Ni2AgSe3 (P-3m1, No. 164)
functional: r²SCAN
remark: metallic, and in good metals electrons carry most of the heat
Pugh's ratio B/G: 2.78
speed of longitudinal sound waves: 3.71 km/s
transverse speed of sound: 1.83 km/s
average acoustic velocity: 2.05 km/s
characteristic Debye temperature Θ: 231 K
κ_L,min: 0.59 W/m·K

IrMo3Ta4 (Pmmm, No. 47)
functional: r²SCAN
remark: metallic, and in good metals electrons carry most of the heat
Pugh's ratio B/G: 2.48
speed of longitudinal sound waves: 5.08 km/s
transverse speed of sound: 2.60 km/s
average acoustic velocity: 2.92 km/s
characteristic Debye temperature Θ: 341 K
κ_L,min: 0.88 W/m·K